compound; space group; theory; result
monoclinic InCoHf2; C2/m; DFT (r2SCAN); elastic constant (C46) -15.2 GPa
tetragonal InAg2Ca5; I4/mcm; DFT (r2SCAN); "elastic constant (C11) 49.2 GPa; elastic constant (C12) 27.8 GPa; elastic constant (C13) 23.8 GPa; elastic constant (C33) 43.2 GPa; elastic constant (C44) 17.7 GPa; elastic constant (C66) 22.9 GPa"
La8Au2Ga; C2/m; DFT (r2SCAN); elastic constant (C46) -0.7 GPa
monoclinic Hg2OI; C2/c; r2SCAN+rVV10; "elastic constant (C11) 125 GPa; elastic constant (C12) 57.9 GPa; elastic constant (C13) 35.2 GPa; elastic constant (C22) 68.8 GPa; elastic constant (C23) 26.5 GPa; elastic constant (C33) 36.6 GPa"
C15H8Br2N2; P-1; r2SCAN+rVV10; "elastic constant (C11) 15.8 GPa; elastic constant (C12) 5.9 GPa; elastic constant (C13) 7.7 GPa; elastic constant (C22) 12.4 GPa; elastic constant (C23) 9.0 GPa; elastic constant (C33) 20.9 GPa"
CuS2O6F2; P-1; r2SCAN+rVV10; "elastic constant (C44) 16.6 GPa; elastic constant (C55) 14.7 GPa; elastic constant (C66) 20.5 GPa; elastic constant (C14) 6.1 GPa; elastic constant (C15) -0.2 GPa; elastic constant (C16) -2.1 GPa"
rhombohedral Zn2Pd4ScY; R-3m; DFT (r2SCAN); "elastic constant (C11) 175 GPa; elastic constant (C12) 108 GPa; elastic constant (C13) 86.8 GPa; elastic constant (C33) 97.2 GPa; elastic constant (C44) 29.8 GPa; elastic constant (C14) -23.6 GPa"
cubic Al2CuTi3C; Fd-3m; DFT (r2SCAN); "elastic constant (C11) 303 GPa; elastic constant (C12) 84.8 GPa; elastic constant (C44) 128 GPa"
orthorhombic AlBa3P3; Cmce; r2SCAN+rVV10; "elastic constant (C11) 82.7 GPa; elastic constant (C12) 28.8 GPa; elastic constant (C13) 20.0 GPa; elastic constant (C22) 76.1 GPa; elastic constant (C23) 30.1 GPa; elastic constant (C33) 88.7 GPa"
leiteite zinc metaarsenite; -; r2SCAN+rVV10; "elastic constant (C11) 89.2 GPa; elastic constant (C12) 30.1 GPa; elastic constant (C13) 17.5 GPa; elastic constant (C22) 73.6 GPa; elastic constant (C23) 18.5 GPa; elastic constant (C33) 68.3 GPa"
orthorhombic SnNi5Y12; Immm; DFT (r2SCAN); "elastic constant (C44) 23.8 GPa; elastic constant (C55) 26.7 GPa; elastic constant (C66) 21.0 GPa"
orthorhombic AlMnZr; Amm2; DFT (r2SCAN); "elastic constant (C44) 87.9 GPa; elastic constant (C55) 78.5 GPa; elastic constant (C66) 77.2 GPa"
Ir5PtAl6; Cmmm; DFT (r2SCAN); "elastic constant (C11) 397 GPa; elastic constant (C12) 153 GPa; elastic constant (C13) 196 GPa; elastic constant (C22) 397 GPa; elastic constant (C23) 196 GPa; elastic constant (C33) 294 GPa"
tetragonal FeLaC2; P4_1; DFT (r2SCAN); "elastic constant (C11) 237 GPa; elastic constant (C12) 87.9 GPa; elastic constant (C13) 68.2 GPa; elastic constant (C33) 312 GPa; elastic constant (C44) 76.5 GPa; elastic constant (C66) 78.8 GPa"
orthorhombic ScMg3S4; Cmmm; DFT (r2SCAN); "elastic constant (C11) 143 GPa; elastic constant (C12) 36.2 GPa; elastic constant (C13) 49.4 GPa; elastic constant (C22) 156 GPa; elastic constant (C23) 35.1 GPa; elastic constant (C33) 147 GPa"
monoclinic Ga3Ag2Mg2; C2/m; DFT (r2SCAN); "elastic constant (C11) 104 GPa; elastic constant (C12) 34.2 GPa; elastic constant (C13) 61.6 GPa; elastic constant (C22) 126 GPa; elastic constant (C23) 62.7 GPa; elastic constant (C33) 94.5 GPa"
tetragonal Zn2Ir2B; P4/mbm; DFT (r2SCAN); "elastic constant (C11) 346 GPa; elastic constant (C12) 236 GPa; elastic constant (C13) 129 GPa; elastic constant (C33) 304 GPa; elastic constant (C44) 60.9 GPa; elastic constant (C66) 112 GPa"
rhombohedral Zn3Mg3La2; R3m; DFT (r2SCAN); "elastic constant (C11) 93.9 GPa; elastic constant (C12) 33.2 GPa; elastic constant (C13) 25.7 GPa; elastic constant (C33) 98.8 GPa; elastic constant (C44) 29.9 GPa; elastic constant (C14) -4.6 GPa"
monoclinic AlRh2Ti6; C2/m; DFT (r2SCAN); "elastic constant (C11) 221 GPa; elastic constant (C12) 121 GPa; elastic constant (C13) 94.8 GPa; elastic constant (C22) 182 GPa; elastic constant (C23) 101 GPa; elastic constant (C33) 222 GPa"
BaOsO3; Pm-3m; DFT (r2SCAN); "elastic constant (C11) 368 GPa; elastic constant (C12) 110 GPa; elastic constant (C44) 83.7 GPa"
TaAlB4; Immm; DFT (r2SCAN); "elastic constant (C11) 617 GPa; elastic constant (C12) 123 GPa; elastic constant (C13) 91.6 GPa; elastic constant (C22) 628 GPa; elastic constant (C23) 122 GPa; elastic constant (C33) 394 GPa"
orthorhombic ZnMg4Y; Pmma; DFT (r2SCAN); "elastic constant (C44) 37.6 GPa; elastic constant (C55) 27.4 GPa; elastic constant (C66) 56.9 GPa"
triclinic C26H28O2S4; P-1; r2SCAN+rVV10; "elastic constant (C24) -3.5 GPa; elastic constant (C25) -3.7 GPa; elastic constant (C26) 0.9 GPa; elastic constant (C34) -1.6 GPa; elastic constant (C35) -4.9 GPa; elastic constant (C36) 4.8 GPa"
monoclinic C16H20N2; P2_1/c; r2SCAN+rVV10; "elastic constant (C11) 14.3 GPa; elastic constant (C12) 11.3 GPa; elastic constant (C13) 10.8 GPa; elastic constant (C22) 14.5 GPa; elastic constant (C23) 8.0 GPa; elastic constant (C33) 21.2 GPa"